Simulation summary

According to r2SCAN with HSE06 band edges, a sulfur-site vacancy (V_S) in Ca5S6Sr (space group C2/m, monoclinic) (Wyckoff 8j, x = 0.24, y = 0.33, z = 0.75) (remark: further charges may be stable) has an emission width at 300 K (hole capture at charge +1) of 0.51 eV.
At the r2SCAN with HSE06 band edges level, an antimony substitutional on tin (Sb_Sn) in Ga4S7Sn (space group Pc, monoclinic) shows an emission width at 300 K (hole capture at charge 0) of 0.54 eV.
At the r2SCAN with HSE06 band edges level, Cl on O's site in ZnV2O6 (space group Pbcn) (site 8d at 0.08 0.12 0.6) shows an emission width at 300 K (hole capture at charge 0) of 0.53 eV.
At the r2SCAN with HSE06 band edges level, a boron substitutional on silicon (B_Si) in alpha-trisilicon tetranitride (6c (0.09, 0.83, 0.29)) shows an emission width at 300 K (electron capture at charge 0) of 0.65 eV.
At the r2SCAN with HSE06 band edges level, a nitrogen interstitial (N_i) in ordered Sc0.5Al0.5N (space group Pmc21, orthorhombic) shows an emission width at 300 K (electron capture at charge 0) of 0.62 eV.
According to r2SCAN with HSE06 band edges, a fluorine substitutional on sulfur (F_S) in BeCdS2 (space group I-42d, tetragonal) (remark: further charges may be stable) has an emission width at 300 K (hole capture at charge -1) of 0.42 eV.
At the HSE06 level, a silver substitutional on aluminum (Ag_Al) in aluminium nitride (AlN) shows an emission width at 300 K (electron capture at charge -1) of 0.53 eV.
At the r2SCAN+rVV10 with HSE06 band edges level, a nitrogen substitutional on tellurium (N_Te) in In2Se2Te (space group I41md, tetragonal) shows an emission width at 300 K (hole capture at charge -1) of 0.34 eV.